| Formula | Symmetry | Case | Method | Remark | ω_max(Γ) [cm^-1] |
|---|---|---|---|---|---|
| Cd2OS | P3m1 | at 0.5 GPa | DFT-LDA | without LO-TO splitting | 427 |